r²SCAN run on cubic Mg-Hf-Ir-Cu compound MgHfIrCu (space group F-43m) finished: convex hull distance ΔE_hull = 59 meV per atom, cohesive energy = 5.30 eV per atom, density of states at the Fermi level = 0.59 per eV per atom, bare electronic specific heat coefficient γ = 5.56 mJ/(mol K²), mass per unit volume = 11.91 g/cm^3, energy of formation including the spin-orbit interaction = -0.520 eV per atom
r2SCAN+U run on monoclinic yttrium nickel rhodium oxide (Y2NiRhO6) (space group P21/c) finished: convex hull distance ΔE_hull = 16 meV per atom, density of states at the Fermi level = 0.14 per eV per atom, bare electronic specific heat coefficient γ = 3.4 mJ/(mol K²), mass per unit volume = 6.43 g/cm^3
r2SCAN+rVV10 run on Sr8P5Se (space group I-4) finished: convex hull distance ΔE_hull = 9 meV per atom, cohesive energy = 4.00 eV per atom, density of states at the Fermi level = 0.59 per eV per atom, bare electronic specific heat coefficient γ = 19.6 mJ/(mol K²), mass per unit volume = 3.94 g/cm^3
r²SCAN run on tetragonal Co-Ni-Pt compound CoNi3Pt12 (space group P4/mmm) finished: convex hull distance ΔE_hull = 10 meV per atom, cohesive energy = 5.53 eV per atom, bare electronic specific heat coefficient γ = 43.7 mJ/(mol K²), mass per unit volume = 18.59 g/cm^3, energy of formation including the spin-orbit interaction = -0.088 eV per atom
r²SCAN run on trigonal Ba-Ca-Cu-Zn compound BaCaCu2Zn2 (space group P-3m1) finished: convex hull distance ΔE_hull = 54 meV per atom, cohesive energy = 2.62 eV per atom, density of states at the Fermi level = 0.53 per eV per atom, bare electronic specific heat coefficient γ = 7.50 mJ/(mol K²), mass per unit volume = 5.21 g/cm^3
r²SCAN run on cubic La-Zn-Sn compound La2ZnSn (space group Fm-3m) finished: convex hull distance ΔE_hull = 101 meV per atom, cohesive energy = 3.75 eV per atom, density of states at the Fermi level = 0.62 per eV per atom, bare electronic specific heat coefficient γ = 5.84 mJ/(mol K²), mass per unit volume = 6.63 g/cm^3, energy of formation including the spin-orbit interaction = -0.599 eV per atom
r2SCAN+rVV10 run on tetragonal lanthanum sulfide (La5S8) (space group I-4) finished: convex hull distance ΔE_hull = 117 meV per atom, cohesive energy = 5.86 eV per atom, density of states at the Fermi level = 0.57 per eV per atom, bare electronic specific heat coefficient γ = 17.6 mJ/(mol K²), mass per unit volume = 4.76 g/cm^3
r²SCAN run on orthorhombic Sr-Ag-Ga compound Sr6Ag5Ga (space group Immm) finished: convex hull distance ΔE_hull = 65 meV per atom, cohesive energy = 2.59 eV per atom, density of states at the Fermi level = 0.74 per eV per atom, bare electronic specific heat coefficient γ = 21.0 mJ/(mol K²), mass per unit volume = 5.31 g/cm^3
r²SCAN run on La2Ni2Ga3 (space group C2/m) finished: convex hull distance ΔE_hull = 78 meV per atom, cohesive energy = 4.24 eV per atom, density of states at the Fermi level = 0.66 per eV per atom, bare electronic specific heat coefficient γ = 10.92 mJ/(mol K²), mass per unit volume = 7.43 g/cm^3
r²SCAN run on tetragonal Sr-Pt-Ga compound SrPt4Ga2 (space group P42/mnm) finished: convex hull distance ΔE_hull = 38 meV per atom, cohesive energy = 5.12 eV per atom, density of states at the Fermi level = 0.38 per eV per atom, bare electronic specific heat coefficient γ = 6.16 mJ/(mol K²), mass per unit volume = 13.5 g/cm^3, energy of formation including the spin-orbit interaction = -0.775 eV per atom
r2SCAN+rVV10 run on Nb2PtSe7 (space group C2/m) finished: convex hull distance ΔE_hull = 18 meV per atom, cohesive energy = 4.60 eV per atom, density of states at the Fermi level = 0.11 per eV per atom, bare electronic specific heat coefficient γ = 2.7 mJ/(mol K²), mass per unit volume = 6.98 g/cm^3, energy of formation including the spin-orbit interaction = -0.734 eV per atom
r²SCAN run on orthorhombic Ca-Au-In compound Ca5Au6In (space group Immm) finished: convex hull distance ΔE_hull = 60 meV per atom, cohesive energy = 3.54 eV per atom, density of states at the Fermi level = 0.50 per eV per atom, bare electronic specific heat coefficient γ = 14.2 mJ/(mol K²), mass per unit volume = 9.08 g/cm^3, energy of formation including the spin-orbit interaction = -0.756 eV per atom
r²SCAN run on tetragonal magnesium palladium antimonide (Mg4Pd15Sb) (space group P4/mmm) finished: convex hull distance ΔE_hull = 11 meV per atom, cohesive energy = 4.00 eV per atom, density of states at the Fermi level = 0.77 per eV per atom, bare electronic specific heat coefficient γ = 36.2 mJ/(mol K²), mass per unit volume = 9.79 g/cm^3, energy of formation including the spin-orbit interaction = -0.449 eV per atom
r2SCAN+rVV10 run on trigonal palladium rhodium telluride (Pd2RhTe6) (space group P-31m) finished: convex hull distance ΔE_hull = 0.0 meV per atom, cohesive energy = 3.70 eV per atom, density of states at the Fermi level = 0.32 per eV per atom, bare electronic specific heat coefficient γ = 6.84 mJ/(mol K²), mass per unit volume = 8.21 g/cm^3, energy of formation including the spin-orbit interaction = -0.391 eV per atom
r²SCAN run on ScTiCo2 (space group P4/mmm) finished: convex hull distance ΔE_hull = 33 meV per atom, cohesive energy = 4.89 eV per atom, density of states at the Fermi level = 0.40 per eV per atom, bare electronic specific heat coefficient γ = 3.76 mJ/(mol K²), mass per unit volume = 6.10 g/cm^3
r2SCAN+rVV10 run on monoclinic Tm4PbPo4 (space group C2/m) (remark: 4f levels left out) finished: convex hull distance ΔE_hull = 0.0 meV per atom, density of states at the Fermi level = 0.06 per eV per atom, bare electronic specific heat coefficient γ = 1.17 mJ/(mol K²), mass per unit volume = 9.70 g/cm^3, energy of formation including the spin-orbit interaction = -1.067 eV per atom
r²SCAN run on tetragonal Sr-Rh-Cu-Sn compound Sr2Rh4CuSn3 (space group P-4m2) finished: convex hull distance ΔE_hull = 23 meV per atom, cohesive energy = 4.45 eV per atom, density of states at the Fermi level = 0.42 per eV per atom, bare electronic specific heat coefficient γ = 9.8 mJ/(mol K²), mass per unit volume = 7.90 g/cm^3, energy of formation including the spin-orbit interaction = -0.550 eV per atom
r²SCAN run on cubic U-Pd-Cu compound UPdCu4 (space group F-43m) finished: convex hull distance ΔE_hull = 5 meV per atom, cohesive energy = 4.35 eV per atom, density of states at the Fermi level = 0.58 per eV per atom, bare electronic specific heat coefficient γ = 8.22 mJ/(mol K²), mass per unit volume = 11.35 g/cm^3, energy of formation including the spin-orbit interaction = -0.180 eV per atom
r²SCAN run on orthorhombic yttrium aluminum silicide (YAlSi) (space group Cmcm) finished: convex hull distance ΔE_hull = 0.0 meV per atom, cohesive energy = 4.79 eV per atom, density of states at the Fermi level = 0.28 per eV per atom, bare electronic specific heat coefficient γ = 1.98 mJ/(mol K²), mass per unit volume = 4.07 g/cm^3
r²SCAN run on tetragonal rubidium barium zinc fluoride (RbBaZn2F8) (space group I-4) finished: convex hull distance ΔE_hull = 112 meV per atom, cohesive energy = 3.85 eV per atom, density of states at the Fermi level = 0.72 per eV per atom, bare electronic specific heat coefficient γ = 20.4 mJ/(mol K²), mass per unit volume = 4.05 g/cm^3
r²SCAN run on orthorhombic Nb-Ir compound Nb5Ir (space group Cmmm) finished: convex hull distance ΔE_hull = 55 meV per atom, cohesive energy = 6.82 eV per atom, density of states at the Fermi level = 0.71 per eV per atom, bare electronic specific heat coefficient γ = 10.02 mJ/(mol K²), mass per unit volume = 10.55 g/cm^3, energy of formation including the spin-orbit interaction = -0.276 eV per atom
r²SCAN run on tetragonal Co-Pt-Zn compound Co3Pt12Zn (space group P4/mmm) finished: convex hull distance ΔE_hull = 0.0 meV per atom, cohesive energy = 5.43 eV per atom, density of states at the Fermi level = 0.81 per eV per atom, bare electronic specific heat coefficient γ = 30.6 mJ/(mol K²), mass per unit volume = 18.42 g/cm^3, energy of formation including the spin-orbit interaction = -0.177 eV per atom
r²SCAN run on Fe4Ru8GaSi3 (space group R-3m) finished: convex hull distance ΔE_hull = 0.0 meV per atom, cohesive energy = 5.77 eV per atom, density of states at the Fermi level = 0.64 per eV per atom, bare electronic specific heat coefficient γ = 24.3 mJ/(mol K²), mass per unit volume = 9.63 g/cm^3
r²SCAN run on FeNi7 (space group Fm-3m) finished: convex hull distance ΔE_hull = 17 meV per atom, cohesive energy = 4.71 eV per atom, density of states at the Fermi level = 0.85 per eV per atom, bare electronic specific heat coefficient γ = 16.08 mJ/(mol K²), mass per unit volume = 9.07 g/cm^3
r²SCAN run on Ni2GaAs (space group P21/c) finished: convex hull distance ΔE_hull = 26 meV per atom, cohesive energy = 4.09 eV per atom, density of states at the Fermi level = 0.31 per eV per atom, bare electronic specific heat coefficient γ = 2.96 mJ/(mol K²), mass per unit volume = 8.11 g/cm^3
r²SCAN run on orthorhombic Sr-Cu compound Sr2Cu3 (space group Cmcm) finished: convex hull distance ΔE_hull = 41 meV per atom, cohesive energy = 3.08 eV per atom, density of states at the Fermi level = 0.47 per eV per atom, bare electronic specific heat coefficient γ = 5.55 mJ/(mol K²), mass per unit volume = 4.92 g/cm^3
r²SCAN run on cubic Ta-Fe compound TaFe2 (space group Fd-3m) finished: convex hull distance ΔE_hull = 0.0 meV per atom, cohesive energy = 5.84 eV per atom, density of states at the Fermi level = 1.00 per eV per atom, bare electronic specific heat coefficient γ = 7.11 mJ/(mol K²), mass per unit volume = 12.07 g/cm^3, energy of formation including the spin-orbit interaction = -0.087 eV per atom; vs experiment: TaFe2 (P63/mmc): formation enthalpy = -57.8 kJ/mol
r²SCAN run on cubic Ti-Ir-Ga compound Ti6Ir7Ga16 (space group Fm-3m) finished: convex hull distance ΔE_hull = 74 meV per atom, cohesive energy = 4.81 eV per atom, density of states at the Fermi level = 0.41 per eV per atom, bare electronic specific heat coefficient γ = 27.8 mJ/(mol K²), mass per unit volume = 10.24 g/cm^3, energy of formation including the spin-orbit interaction = -0.546 eV per atom
r²SCAN run on tetragonal lanthanum platinum copper phosphide (La2Pt4CuP3) (space group P-4m2) finished: convex hull distance ΔE_hull = 99 meV per atom, cohesive energy = 5.51 eV per atom, density of states at the Fermi level = 0.43 per eV per atom, bare electronic specific heat coefficient γ = 10.1 mJ/(mol K²), mass per unit volume = 11.26 g/cm^3, energy of formation including the spin-orbit interaction = -1.029 eV per atom
r2SCAN+rVV10 run on monoclinic sodium manganese telluride (Na3Mn2Te4) (space group C2/c) finished: convex hull distance ΔE_hull = 36 meV per atom, cohesive energy = 3.07 eV per atom, density of states at the Fermi level = 0.10 per eV per atom, bare electronic specific heat coefficient γ = 2.16 mJ/(mol K²), mass per unit volume = 4.36 g/cm^3, energy of formation including the spin-orbit interaction = -0.802 eV per atom
r²SCAN run on rhombohedral Ta2CAs (space group R3m) finished: convex hull distance ΔE_hull = 64 meV per atom, cohesive energy = 7.20 eV per atom, density of states at the Fermi level = 0.42 per eV per atom, bare electronic specific heat coefficient γ = 3.92 mJ/(mol K²), mass per unit volume = 13.19 g/cm^3, energy of formation including the spin-orbit interaction = -0.599 eV per atom
r²SCAN run on rhombohedral La-Pd-Ag-In compound LaPdAg2In4 (space group R-3m) finished: convex hull distance ΔE_hull = 101 meV per atom, cohesive energy = 3.30 eV per atom, density of states at the Fermi level = 0.43 per eV per atom, bare electronic specific heat coefficient γ = 8.16 mJ/(mol K²), mass per unit volume = 8.49 g/cm^3